First-principles data

[DFT-PBE] Y4Co5 in C2/m: net moment = 0.00 μB/formula unit
[r2SCAN+rVV10] Cd1 La2 Mn1 O6 in R-3, no. 148 (remark: another spin order may be lower): net moment per formula unit = 3.0 μB
[DFT (r2SCAN)] Ba2 Hf7 O16 in R-3, no. 148: net magnetic moment = 0.00 μB per formula unit
[DFT (LDA)] full-Heusler Co2MnGe: magnetic moment = 5.0 μB per formula unit
[r2SCAN+U] F6 Fe1 K1 Mo1 in Cm, no. 8: net magnetic moment = 0.00 μB per formula unit
[DFT (r2SCAN)] Ti4CrMn6Fe in R-3m: magnetic moment = 9.57 μB/formula unit
[r2SCAN+rVV10] K2Pu2Br7 in Cmmm: magnetic moment per formula unit = 11.0 μB
[PBEsol+SOC] NaLaVO4 in P4/nmm (remark: not the ground state): net magnetic moment = 0.80 μB per formula unit